Simulation summary

GGA-PBE predicts that Ca2Hg3Ge (R-3m) has a cell volume (hexagonal axes) of 456.1 Å³ and a number of atoms in the cell of 18.

PBE0 gives LiCa3OsO6 (#167) a cell volume (hexagonal axes) of 797.9 Å³, a number of atoms in the cell of 66 and a volume per atom of 12.09 Å³.

LDA gives ZnZr3N4 (#139) a cell volume (Z = 2) of 180.5 Å³.

GGA-PBEsol predicts that Pt3AgCu4 (#25) has a cell volume (Z = 1) of 108.2 Å³.

LDA predicts that CaIrO3 (#140) has a cell volume (Z = 4) of 224.4 Å³.

r²SCAN gives YbGa4 (#12) a cell volume (10 atoms) of 193.4 Å³.

r²SCAN predicts that cubic NbC has a cell volume (8 atoms) of 89.98 Å³.

SCAN+rVV10 gives Ta2Nb2Mo3Pt (#47) a cell volume (8 atoms) of 130.8 Å³.

r²SCAN predicts that Ca6ZrSe2S6 (Fm-3m) has a cell volume of 1504 Å³ and a number of formula units Z of 4.

MACE-MPA-0 (machine-learned potential) predicts that SrCd2As2 (#164) has a cell volume of 132.4 Å³ and a number of formula units Z of 1.

r²SCAN gives Cs3Sr2PuO6 (C2/m) a cell volume of 481.7 Å³, a number of atoms in the cell of 24 and a volume per atom of 20.07 Å³.

r²SCAN predicts that PbSi5 (#12) has a cell volume of 549.2 Å³ and a number of formula units Z of 4.

HSE predicts that LiRh2Al (#225) has a cell volume (Z = 4) of 200.3 Å³.

r²SCAN gives Ni8CuB2 (#12) a cell volume (22 atoms) of 216.5 Å³.

r2SCAN+rVV10 gives KAuS (#62) a cell volume of 352.2 Å³ and a number of formula units Z of 4.

r2SCAN+SOC predicts that Ir8AgAu (#10) has a cell volume of 147.6 Å³ and a number of atoms in the cell of 10.